Calculated properties

## monoclinic CuNa₂P₂O₇ in C2/c
DFT-r2SCAN results
heat capacity Cv at 50 K: 35 J/(mol K)
heat capacity Cv at 100 K: 91 J/(mol K)
heat capacity Cv at 200 K: 163 J/(mol K)
heat capacity Cv at 298 K: 204 J/(mol K)
heat capacity Cv at 600 K: 262 J/(mol K)
heat capacity Cv at 1000 K: 284 J/(mol K)

## cubic CoFeMnSi in F4̄3m
DFT-r2SCAN results
heat capacity Cv at 50 K: 6.8 J/(mol K)
heat capacity Cv at 100 K: 36.8 J/(mol K)
heat capacity Cv at 200 K: 74.4 J/(mol K)
heat capacity Cv at 298 K: 86.8 J/(mol K)
heat capacity Cv at 600 K: 96.4 J/(mol K)
heat capacity Cv at 1000 K: 98.4 J/(mol K)

## orthorhombic CaCl₂O₄ in Ccce
r2SCAN+rVV10 results
heat capacity Cv at 50 K: 23.8 J/(mol K)
heat capacity Cv at 100 K: 68.6 J/(mol K)
heat capacity Cv at 200 K: 115.5 J/(mol K)
heat capacity Cv at 298 K: 136.5 J/(mol K)
heat capacity Cv at 600 K: 161.0 J/(mol K)
heat capacity Cv at 1000 K: 169.4 J/(mol K)

## MgTiIrGa in F-43m
DFT-r2SCAN results
heat capacity Cv at 50 K: 22.0 J/(mol K)
heat capacity Cv at 100 K: 53.6 J/(mol K)
heat capacity Cv at 200 K: 81.6 J/(mol K)
heat capacity Cv at 298 K: 90.8 J/(mol K)
heat capacity Cv at 600 K: 97.2 J/(mol K)
heat capacity Cv at 1000 K: 98.8 J/(mol K)

## monoclinic MnSrF₅ in C2/c
r2SCAN+U results
heat capacity Cv at 50 K: 37.1 J/(mol K)
heat capacity Cv at 100 K: 81.9 J/(mol K)
heat capacity Cv at 200 K: 129.5 J/(mol K)
heat capacity Cv at 298 K: 149.8 J/(mol K)
heat capacity Cv at 600 K: 167.3 J/(mol K)
heat capacity Cv at 1000 K: 172.2 J/(mol K)

## tetragonal Be₁₂Ti
DFT-r2SCAN results
heat capacity Cv at 50 K: 3 J/(mol K)
heat capacity Cv at 100 K: 31 J/(mol K)
heat capacity Cv at 200 K: 133 J/(mol K)
heat capacity Cv at 298 K: 205 J/(mol K)
heat capacity Cv at 600 K: 286 J/(mol K)
heat capacity Cv at 1000 K: 309 J/(mol K)
experiment: heat capacity = 222 J/(mol K) (303.15 K)

## tetragonal Pd₂La₂O₅ in P4₂/m
DFT-r2SCAN results
heat capacity Cv at 50 K: 34.2 J/(mol K)
heat capacity Cv at 100 K: 83.7 J/(mol K)
heat capacity Cv at 200 K: 151.2 J/(mol K)
heat capacity Cv at 298 K: 183.6 J/(mol K)
heat capacity Cv at 600 K: 212.4 J/(mol K)
heat capacity Cv at 1000 K: 219.6 J/(mol K)

## K2(HCO3)F·H2O in P21/m
DFT-r2SCAN results
heat capacity Cv at 50 K: 50 J/(mol K)
heat capacity Cv at 100 K: 101 J/(mol K)
heat capacity Cv at 200 K: 142 J/(mol K)
heat capacity Cv at 298 K: 165 J/(mol K)
heat capacity Cv at 600 K: 209 J/(mol K)
heat capacity Cv at 1000 K: 235 J/(mol K)